Computed values

We ran r²SCAN on La5IrAu2N (#36) and found that its hull distance is 21 meV per atom, its cohesive energy of the solid is 5.22 eV atom⁻¹, its D(EF) is 0.70 per eV per atom, its Sommerfeld parameter γ from the bare DOS at EF is 14.85 mJ/(mol K²), its density ρ is 8.52 g/cm^3 and its spin-orbit-corrected formation energy per atom is -0.954 eV atom⁻¹.
We ran r²SCAN on Pa4OsRh3 (#25) and found that its hull distance is 5 meV per atom, its cohesive energy of the solid is 6.95 eV atom⁻¹, its D(EF) is 1.11 per eV per atom, its Sommerfeld parameter γ from the bare DOS at EF is 20.96 mJ/(mol K²), its density ρ is 13.94 g/cm^3 and its spin-orbit-corrected formation energy per atom is -0.758 eV atom⁻¹.
When Mn5Rh6Sn (#71) is calculated with r²SCAN, the hull distance is 4 meV per atom, the cohesive energy of the solid is 4.83 eV atom⁻¹, the D(EF) is 0.43 per eV per atom, the Sommerfeld parameter γ from the bare DOS at EF is 12.1 mJ/(mol K²), the density ρ is 9.67 g/cm^3 and the spin-orbit-corrected formation energy per atom is -0.485 eV atom⁻¹.
We ran r²SCAN+U on CuCrTeO6 (#102) and found that its hull distance is 48 meV per atom, its D(EF) is 0.22 per eV per atom, its Sommerfeld parameter γ from the bare DOS at EF is 4.59 mJ/(mol K²), its density ρ is 6.07 g/cm^3 and its spin-orbit-corrected formation energy per atom is -1.339 eV atom⁻¹.
We ran r²SCAN on Bi2CuIrO6 (#14) and found that its hull distance is 103 meV per atom, its cohesive energy of the solid is 4.26 eV atom⁻¹, its D(EF) is 0.26 per eV per atom, its Sommerfeld parameter γ from the bare DOS at EF is 6.1 mJ/(mol K²), its density ρ is 10.16 g/cm^3 and its spin-orbit-corrected formation energy per atom is -0.917 eV atom⁻¹.
When Cs2MnI5 (#123) is calculated with r²SCAN+U+rVV10, the hull distance is 75 meV per atom, the D(EF) is 0.34 per eV per atom, the Sommerfeld parameter γ from the bare DOS at EF is 6.40 mJ/(mol K²), the density ρ is 4.37 g/cm^3 and the spin-orbit-corrected formation energy per atom is -1.168 eV atom⁻¹.
We ran r²SCAN on V5NiPt4 (P4/mmm) and found that its hull distance is 66 meV per atom, its cohesive energy of the solid is 5.60 eV atom⁻¹, its D(EF) is 0.69 per eV per atom, its Sommerfeld parameter γ from the bare DOS at EF is 16.4 mJ/(mol K²), its density ρ is 13.18 g/cm^3 and its spin-orbit-corrected formation energy per atom is -0.524 eV atom⁻¹.
We ran r²SCAN on NaMn2Se3 (P-3m1) and found that its hull distance is 0.0 meV per atom, its cohesive energy of the solid is 3.51 eV atom⁻¹, its D(EF) is 0.27 per eV per atom, its Sommerfeld parameter γ from the bare DOS at EF is 3.84 mJ/(mol K²) and its density ρ is 4.90 g/cm^3.
We ran r²SCAN+rVV10 on Sb (Imm2) and found that its hull distance is 143 meV per atom, its cohesive energy of the solid is 2.65 eV atom⁻¹, its D(EF) is 0.19 per eV per atom, its Sommerfeld parameter γ from the bare DOS at EF is 0.45 mJ/(mol K²), its density ρ is 5.98 g/cm^3 and its spin-orbit-corrected formation energy per atom is 0.144 eV atom⁻¹. Experimentally, Sb (R-3m) has a cohesive energy of 264.4 kJ/mol, a Sommerfeld coefficient of 0.112 mJ/(mol K²) (low-temperature calorimetry) and a density of 6.7 g/cm³ (cast). Experimentally, Sb (amorphous, IV explosive) has a formation enthalpy of 2.54 kcal/mol (298 K).
When Ca3Mg4Cu2 (#12) is calculated with r²SCAN, the hull distance is 117 meV per atom, the cohesive energy of the solid is 2.33 eV atom⁻¹, the D(EF) is 0.61 per eV per atom, the Sommerfeld parameter γ from the bare DOS at EF is 12.96 mJ/(mol K²) and the density ρ is 2.47 g/cm^3.
When ZrTiNb3 (Cmcm) is calculated with r²SCAN, the hull distance is 109 meV per atom, the cohesive energy of the solid is 5.83 eV atom⁻¹, the D(EF) is 1.61 per eV per atom, the Sommerfeld parameter γ from the bare DOS at EF is 19.05 mJ/(mol K²) and the density ρ is 7.42 g/cm^3.
When Nd2NiB10 (#55) is calculated with r²SCAN, the hull distance is 0.0 meV per atom, the D(EF) is 0.16 per eV per atom, the Sommerfeld parameter γ from the bare DOS at EF is 4.9 mJ/(mol K²) and the density ρ is 5.73 g/cm^3.
When SrPd6As2 (#123) is calculated with r²SCAN, the hull distance is 83 meV per atom, the cohesive energy of the solid is 4.07 eV atom⁻¹, the D(EF) is 0.61 per eV per atom, the Sommerfeld parameter γ from the bare DOS at EF is 13.05 mJ/(mol K²) and the density ρ is 9.05 g/cm^3.
When HfGa2Al (#139) is calculated with r²SCAN, the hull distance is 71 meV per atom, the cohesive energy of the solid is 4.28 eV atom⁻¹, the D(EF) is 0.26 per eV per atom, the Sommerfeld parameter γ from the bare DOS at EF is 2.44 mJ/(mol K²), the density ρ is 8.57 g/cm^3 and the spin-orbit-corrected formation energy per atom is -0.375 eV atom⁻¹.
When Ta2MoSi6 (C222) is calculated with r²SCAN, the hull distance is 27 meV per atom, the cohesive energy of the solid is 5.94 eV atom⁻¹, the D(EF) is 0.26 per eV per atom, the Sommerfeld parameter γ from the bare DOS at EF is 5.58 mJ/(mol K²), the density ρ is 8.23 g/cm^3 and the spin-orbit-corrected formation energy per atom is -0.434 eV atom⁻¹.
When Rb2BaCr3F12 (R-3m) is calculated with r²SCAN+U, the hull distance is 32 meV per atom, the D(EF) is 0.24 per eV per atom, the Sommerfeld parameter γ from the bare DOS at EF is 10.1 mJ/(mol K²) and the density ρ is 3.99 g/cm^3.
When Ti4Pd5Ag (P4/mmm) is calculated with r²SCAN, the hull distance is 47 meV per atom, the cohesive energy of the solid is 4.69 eV atom⁻¹, the D(EF) is 0.83 per eV per atom, the Sommerfeld parameter γ from the bare DOS at EF is 19.6 mJ/(mol K²) and the density ρ is 8.85 g/cm^3.
We ran r²SCAN on Y3Zn2In3 (#63) and found that its hull distance is 43 meV per atom, its cohesive energy of the solid is 3.37 eV atom⁻¹, its D(EF) is 0.42 per eV per atom, its Sommerfeld parameter γ from the bare DOS at EF is 8.00 mJ/(mol K²) and its density ρ is 6.45 g/cm^3.
We ran r²SCAN on CaScIr (#129) and found that its hull distance is 59 meV per atom, its cohesive energy of the solid is 5.10 eV atom⁻¹, its D(EF) is 0.33 per eV per atom, its Sommerfeld parameter γ from the bare DOS at EF is 2.31 mJ/(mol K²), its density ρ is 6.59 g/cm^3 and its spin-orbit-corrected formation energy per atom is -0.667 eV atom⁻¹.
When SrAu2ZnGa (#119) is calculated with r²SCAN, the hull distance is 8 meV per atom, the cohesive energy of the solid is 3.18 eV atom⁻¹, the D(EF) is 0.44 per eV per atom, the Sommerfeld parameter γ from the bare DOS at EF is 5.20 mJ/(mol K²), the density ρ is 9.50 g/cm^3 and the spin-orbit-corrected formation energy per atom is -0.608 eV atom⁻¹.
When CaAu2Bi2 (P21/m) is calculated with r²SCAN+rVV10, the hull distance is 92 meV per atom, the cohesive energy of the solid is 3.38 eV atom⁻¹, the D(EF) is 0.20 per eV per atom, the Sommerfeld parameter γ from the bare DOS at EF is 2.35 mJ/(mol K²), the density ρ is 10.59 g/cm^3 and the spin-orbit-corrected formation energy per atom is -0.366 eV atom⁻¹.
We ran r²SCAN on CaLa2YFe (#123) and found that its hull distance is 169 meV per atom, its cohesive energy of the solid is 3.58 eV atom⁻¹, its D(EF) is 0.87 per eV per atom, its Sommerfeld parameter γ from the bare DOS at EF is 10.30 mJ/(mol K²) and its density ρ is 4.56 g/cm^3.
We ran r²SCAN on Fe3CoB4 (#6) and found that its hull distance is 30 meV per atom, its cohesive energy of the solid is 5.68 eV atom⁻¹, its D(EF) is 0.41 per eV per atom, its Sommerfeld parameter γ from the bare DOS at EF is 7.68 mJ/(mol K²) and its density ρ is 7.03 g/cm^3.
When Mg2Ru5AlP2 (P4/mbm) is calculated with r²SCAN, the hull distance is 33 meV per atom, the cohesive energy of the solid is 5.05 eV atom⁻¹, the D(EF) is 0.56 per eV per atom, the Sommerfeld parameter γ from the bare DOS at EF is 13.1 mJ/(mol K²) and the density ρ is 7.50 g/cm^3.